Calculated properties

## Ca2ScPt7Ge3 in I-4m2
DFT-r2SCAN results
volume of the conventional unit cell: 474.2 Å³
number of formula units Z: 2

## Pb3I2Br4 in P-3m1
r2SCAN+rVV10 results
conventional cell volume (Z = 1): 337.6 Å³